According to GGA-PBEsol, matlockite-type BaFBr (space group P4/nmm) has a unit cell volume of 146.5 Å³, a number of atoms in the cell of 6 and a volume per atom of 24.42 Å³. At the PBE+U level, wurtzite ZnO (space group P63mc) shows a unit cell volume of 49.66 Å³ and a number of formula units Z of 2. At the r²SCAN level, Y2Co2Si2C (space group C2/m) shows a unit cell volume of 213.9 Å³ and a number of formula units Z of 2. According to r2SCAN+U+rVV10, MnAg₂RbBr₈ (space group P-1, no. 2) has a unit cell volume (12 atoms) of 353.9 Å³ and a volume per atom of 29.49 Å³. According to r2SCAN+rVV10, C₁₂H₁₄Cl₂ (space group P2₁/c, no. 14) has a unit cell volume (Z = 2) of 511.3 Å³. At the GGA-PBEsol level, In₂Sc₂YN₅ (space group I4/mmm, no. 139) shows a unit cell volume of 249.1 Å³ and a number of atoms in the cell of 20. According to r²SCAN, Al₉Cu₂Y₃ (space group Immm, no. 71) has a unit cell volume (Z = 2) of 512.4 Å³. According to RPBE, cubic rhenium trioxide (space group Pm-3m, no. 221) has a unit cell volume (Z = 1) of 55.44 Å³. According to r²SCAN, TiGe (space group Pnma, no. 62) has a unit cell volume (Z = 4) of 127.5 Å³. According to r²SCAN, Ti₅La₄Ca₂O₁₈ (space group R-3m, no. 166) has a unit cell volume (hexagonal axes, Z = 3) of 1036 Å³. According to r²SCAN, Ir₂Lu₃Ge₃ (space group Cmcm, no. 63) has a unit cell volume (Z = 4) of 609.0 Å³. At the r2SCAN+rVV10 level, AlInCdS₄ (space group Imma, no. 74) shows a unit cell volume (Z = 4) of 593.6 Å³. At the r2SCAN+rVV10 level, Hg₃As₄O₁₂I₂ (space group P-1, no. 2) shows a unit cell volume of 331.2 Å³ and a number of atoms in the cell of 21. According to r²SCAN, Cu₃Co₂Mo₃ (space group R32, no. 155) (remark: doubtful: a missing or small moment may come from starting with too little spin, or none) has a unit cell volume (hexagonal axes) of 312.2 Å³ and a number of formula units Z of 3. According to r²SCAN, Co₃CaB₂ (space group P6/mmm, no. 191) has a unit cell volume of 63.30 Å³, a number of formula units Z of 1 and a volume per atom of 10.55 Å³. At the AM05 level, Sn₃HfS₆Se₂ (space group Cm, no. 8) shows a unit cell volume (24 atoms) of 580.6 Å³ and a volume per atom of 24.19 Å³.